DFT results

We ran r2SCAN meta-GGA on Ti6Ni16Si7 (Fm-3m) and found that its V/N is 11.8 Å³ per atom. When MoAuAl₂ (P4/mmm) is calculated with r2SCAN meta-GGA, the V/N is 15.2 Å³ per atom.